{"compound": "WVCO", "space_group": "R3m", "method": "PET-OMAD-S (machine-learned potential)", "volume of the unit cell (hexagonal axes) [Å³]": 119.4, "number of formula units Z": 3, "volume per atom [Å³]": 9.949}
{"compound": "KCuHgC3N3", "space_group": "C2/m", "method": "r2SCAN+rVV10", "cell volume (36 atoms) [Å³]": 645.1}
{"compound": "CrFe2O4", "space_group": "P4_1", "method": "r2SCAN+U", "volume of the unit cell (28 atoms) [Å³]": 296.0}
{"compound": "Hg3BeTeS3", "space_group": "Amm2", "method": "BEEF-vdW", "volume of the conventional unit cell [Å³]": 421.9, "number of formula units Z": 2, "volume per atom [Å³]": 26.37}
{"compound": "IrFeV6", "space_group": "Pm-3", "method": "DFT-PBEsol", "unit cell volume [Å³]": 101.5, "number of formula units Z": 1}
{"compound": "Zn2AgLiPd2Ba2", "space_group": "Pm", "method": "AM05", "unit cell volume [Å³]": 191.2, "number of formula units Z": 1, "volume per atom [Å³]": 23.90}
{"compound": "L10 PdMn", "method": "HSE12s", "unit cell volume [Å³]": 31.79, "number of atoms in the cell": 2, "volume per atom [Å³]": 15.89}
{"compound": "Mo3Hf2N5", "space_group": "I4/mmm", "method": "MACE-MPA-0 (machine-learned potential)", "unit cell volume (Z = 2) [Å³]": 221.7}
{"compound": "rutile TiO2", "space_group": "P4_2/mnm", "method": "DFT-PBEsol", "cell volume (6 atoms) [Å³]": 62.11}
{"compound": "NbPtZn", "space_group": "Cmcm", "method": "DFT-HSE06", "remark": "doubtful: it relaxed to a cell whose proportions differ from the given one's by over 8%", "conventional cell volume [Å³]": 193.0, "number of atoms in the cell": 12}
{"compound": "Hg2SeTe", "space_group": "Amm2", "method": "DFT-PBE", "remark": "doubtful", "unit cell volume (8 atoms) [Å³]": 232.1}
{"compound": "TaReO6", "space_group": "P4/n", "method": "r2SCAN+rVV10", "volume of the conventional unit cell [Å³]": 214.7, "number of atoms in the cell": 16}